{"compound": "Fe2TiCl8", "space_group": "C2/m, #12", "method": "r2SCAN+U+rVV10 shifted to the HSE06 gap", "energy at which direct absorption first reaches 10 per micrometre [eV]": 1.82, "photovoltaic efficiency limit of a 0.5 μm film from direct optical transitions [%]": 19.9}
{"compound": "VMn3Ge2C2", "space_group": "P3m1, #156", "method": "r2SCAN", "electronic density of states near the Fermi level (within about 0.2 eV) [states/eV per atom]": 0.312, "spin polarization near EF [%]": -47.53, "maximum site-projected spin moment [Bohr magnetons]": 2.384}
{"compound": "Dy4UC4", "space_group": "C2/m, #12", "method": "r2SCAN", "bulk modulus K [GPa]": 111}
{"compound": "K2FeO3", "space_group": "C2/c, #15", "method": "r2SCAN+U shifted to the HSE06 gap", "index of refraction at 589 nm along a principal axis tilted 20° from a": 1.91, "refractive index along the b axis at 589 nm": 2.30, "index of refraction at 589 nm for light polarized 18° from the c-axis": 2.43}
{"compound": "HfZnIn2", "space_group": "P4/mmm, #123", "method": "WC", "heat of formation [eV per atom]": -0.17}
{"compound": "Rb2ThSnS4", "space_group": "P2/m, #10", "system": "Na-on-Rb substitution (site 2 of 2), 1 in every 8 substituted", "method": "r2SCAN+rVV10", "substitutional energy [eV]": 0.74}
{"compound": "Zr4BN3", "space_group": "Pm-3m, #221", "method": "r2SCAN", "magnetic moment per atom [μ_B/atom]": 0.00}
{"compound": "MgCd2SeTe2", "space_group": "P3m1, #156", "method": "r2SCAN50", "computed width of the largest electronic gap close to EF [eV]": 3.639, "computed highest occupied to lowest unoccupied eigenvalue gap [eV]": 3.639}
{"compound": "BiB2O4F", "space_group": "P3_2, #145", "system": "holes", "method": "HSE06 with spin–orbit coupling", "thermopower S with 1e+18 carriers/cm³ at room temperature [μV/K]": 773, "thermopower S with 1e+19 carriers/cm³ at room temperature [μV/K]": 575, "thermopower S with 1e+20 carriers/cm³ at room temperature [μV/K]": 377, "thermopower S with 1e+21 carriers/cm³ at room temperature [μV/K]": 186}
{"compound": "K2MgCl3F", "space_group": "Immm, #71", "method": "r2SCAN", "computed Eg [eV]": 6.00}
{"compound": "BiAlPAs", "space_group": "P-4m2, #115", "system": "with the lattice vectors of TlAlPAs", "method": "PET-MAD-S 1.6 (machine-learned potential)", "remark": "without LO-TO splitting", "ω_max(Γ) [cm⁻¹]": 435}
{"compound": "CrVO4-type indium phosphate", "method": "r2SCAN", "distance between the nearest phosphorus and oxygen atoms [Å]": 1.52, "distance between the nearest indium and oxygen atoms [Å]": 2.10}
{"compound": "ZrGe", "space_group": "Cmcm", "method": "r2SCAN", "atomic volume [Å³ per atom]": 18.8}
{"compound": "Ba2Sr3InGa5", "space_group": "P-6m2, #187", "method": "r2SCAN", "ρλ along the worst axis [×10⁻¹⁶ Ω m²]": 30.5}
{"compound": "monoclinic Cu2SiS3", "method": "r2SCAN", "mass per unit volume [g cm⁻³]": 3.99, "formation energy with respect to competing phases [meV/atom]": 6, "cohesive energy [eV per atom]": 4.10, "lab value": "density = 3.924 g/cm³ (monoclinic, from X-ray cell)"}
{"compound": "MnCo3P4", "space_group": "Pm, #6", "method": "r2SCAN with spin–orbit coupling", "MAE per unit volume [MJ/m³]": 0.028, "magnetic anisotropy energy (MAE) [meV per magnetic atom]": 0.016, "total spin magnetisation (μ₀M_spin) [T]": 0.07}
{"compound": "NiPd3Zn4", "space_group": "I4/mmm, #139", "method": "r2SCAN", "atomic volume [Å³ per atom]": 13.4}
{"compound": "ordered Mg0.4Cd0.6Te0.2S0.8", "space_group": "I-4m2, #119", "system": "Cd-site vacancy, Wyckoff position 4e (0, 0, 0.19), at the chemical potential limit most favorable to the defect", "method": "r2SCAN+rVV10 with HSE06 band edges", "remark": "further charges may be stable", "defect formation energy at mid-gap [eV]": 0.93}
{"compound": "TaNb2Te6", "space_group": "Cm, #8", "method": "r2SCAN+rVV10", "elastic constant C44 [GPa]": 32.4, "elastic constant C55 [GPa]": 21.7, "elastic constant C66 [GPa]": 33.7, "elastic constant C15 [GPa]": 2.3, "elastic constant C25 [GPa]": 6.0, "elastic constant C35 [GPa]": 24.1}
{"compound": "ScMgAu2Ga2", "space_group": "P-3m1, #164", "method": "r2SCAN", "Re(ε) at 633 nm": -1.3, "imaginary part of the dielectric function at 633 nm": 15}
{"compound": "C14H10Cl2Cu2N4", "space_group": "P2_1/c, #14", "method": "r2SCAN+rVV10", "hole DOS effective mass [mₑ]": 27, "effective valence band density of states (300 K) [cm⁻³]": 3.4e+21, "splitting of the top two valence bands [eV]": 0.00}
{"compound": "KNaPuBr6", "space_group": "P-31c", "method": "r2SCAN+rVV10", "magnetic moment per atom [μ_B/atom]": 0.44}
{"compound": "MnGeOSe", "space_group": "P4/nmm, #129", "method": "r2SCAN+rVV10", "remark": "elastically unstable", "mass per unit volume [g cm⁻³]": 4.38}
{"compound": "indium(101)/beryllium aluminate (100) (olivine type) stack", "method": "r2SCAN+rVV10", "remark": "this method failed a lab check: a work of adhesion's change between two substrates", "interface separation energy [J/m²]": 1.20, "W_adh (upper limit 2 × metal surface energy) [J/m²]": 1.03, "Young contact angle θY [degrees]": 0}